Computed values

[MACE-MPA-0 (machine-learned potential)] niobium diselenide, two-dimensional (2D) nanosheet, both in-plane lattice constants changed by +0.75%: lowest optical phonon at the zone centre (negative if imaginary) = 110.0 cm⁻¹